First-principles data

- Ca$_{2}$Ni$_{3}$AgAs$_{4}$ (space group P-4m2): r2SCAN hyperbolic spectral bandwidth Δ(ħω) 0.00 eV, average interband ε₂ between 800 and 2500 nm 38
- Mg2NiGa2 (space group C2/m): r2SCAN hyperbolic spectral bandwidth Δ(ħω) 0.00 eV, average interband ε₂ between 800 and 2500 nm 34
- Y$_{6}$CuS$_{4}$ (space group Cmcm): r2SCAN hyperbolic spectral bandwidth Δ(ħω) 0.00 eV, average interband ε₂ between 800 and 2500 nm 29
- La2Rh3CuGa4 (space group P-4m2): r2SCAN hyperbolic spectral bandwidth Δ(ħω) 0.00 eV, average interband ε₂ between 800 and 2500 nm 39
- Zr3TiIn (space group Cmcm): r2SCAN hyperbolic spectral bandwidth Δ(ħω) 0.00 eV, average interband ε₂ between 800 and 2500 nm 47
- Mg$_{4}$NiPt$_{2}$ (space group R-3m): r2SCAN hyperbolic spectral bandwidth Δ(ħω) 0.00 eV, average interband ε₂ between 800 and 2500 nm 46
- Sr$_{5}$MgIn$_{4}$ (space group P4/mmm): r2SCAN hyperbolic spectral bandwidth Δ(ħω) 0.00 eV, average interband ε₂ between 800 and 2500 nm 23
- Sr$_{2}$Ni$_{3}$PdGe$_{4}$ (space group P-4m2): r2SCAN hyperbolic spectral bandwidth Δ(ħω) 0.00 eV, average interband ε₂ between 800 and 2500 nm 40
- Ca$_{2}$LaAl$_{9}$ (space group R-3m): r2SCAN hyperbolic spectral bandwidth Δ(ħω) 0.00 eV, average interband ε₂ between 800 and 2500 nm 63
- Mg$_{8}$RuPt$_{2}$ (space group Immm): r2SCAN hyperbolic spectral bandwidth Δ(ħω) 0.00 eV, average interband ε₂ between 800 and 2500 nm 28
- CaLa2Cu (space group Cmcm): r2SCAN hyperbolic spectral bandwidth Δ(ħω) 0.00 eV, average interband ε₂ between 800 and 2500 nm 39
- Ba$_{3}$Cu$_{2}$Ga$_{2}$ (space group C2/m): r2SCAN hyperbolic spectral bandwidth Δ(ħω) 0.00 eV, average interband ε₂ between 800 and 2500 nm 30
- DyNiSn (space group P-62m): r2SCAN hyperbolic spectral bandwidth Δ(ħω) 0.00 eV, average interband ε₂ between 800 and 2500 nm 25
- Mg2ZrRh2 (space group Cmmm): r2SCAN hyperbolic spectral bandwidth Δ(ħω) 0.00 eV, average interband ε₂ between 800 and 2500 nm 37
- Hf2ZrPd2 (space group P4/mbm): r2SCAN hyperbolic spectral bandwidth Δ(ħω) 0.00 eV, average interband ε₂ between 800 and 2500 nm 52
- BaPdAl$_{3}$ (space group Cmcm): r2SCAN hyperbolic spectral bandwidth Δ(ħω) 0.00 eV, average interband ε₂ between 800 and 2500 nm 43